crystal & symmetry & functional & remark & result \\
\hline
Na-Zr-Rh-Sn compound NaZrRhSn & F-43m & r2SCAN meta-GGA & - & cell volume V (16 atoms) 289.1 Å³; volume per atom 18.07 Å³ \\
barium neodymium phosphide Ba$_2$Nd$_7$P$_6$ & R-3m & r²SCAN+rVV10 & - & cell volume V (hexagonal axes) 1395 Å³; number of atoms in the cell 45; volume per atom 30.99 Å³ \\
cadmium diarsenide & I4$_1$22 & SevenNet-l3i5+D3(BJ) (machine-learned potential) & - & cell volume V (12 atoms) 297.8 Å³ \\
yttrium aluminum nitride YAlN$_2$ & Ima2 & DFT (PBE) & - & cell volume V 459.4 Å³; number of formula units Z 8 \\
CaSc2Se4 & Fd-3m & r²SCAN+rVV10 & - & cell volume V 1517 Å³; number of formula units Z 8; volume per atom 27.09 Å³ \\
NaInSe2 & R-3m & r²SCAN+rVV10 & - & cell volume V (hexagonal axes) 283.9 Å³; number of formula units Z 3 \\
B2 LuPd & - & LAK & - & cell volume V 42.06 Å³; number of formula units Z 1 \\
tetragonal perovskite lead titanate & - & DFT (PBE) & doubtful: it relaxed to a cell whose proportions differ from the given one's by over 8% & cell volume V (5 atoms) 70.28 Å³ \\
Ce$_3$N$_3$Ni$_2$Si$_2$ & I4/mmm & r2SCAN meta-GGA & - & cell volume V 298.6 Å³; number of formula units Z 2 \\
ordered Rb0.25K0.75NaS & I4mm & r2SCAN meta-GGA & - & cell volume V 631.6 Å³; number of atoms in the cell 24; volume per atom 26.32 Å³ \\
potassium cobalt titanium oxide KCoTiO$_4$ & C2 & r²SCAN+rVV10 & - & cell volume V (Z = 4) 357.3 Å³ \\
MgCdZn2Te4 & I-42m & HSEsol & - & cell volume V 490.4 Å³; number of formula units Z 2 \\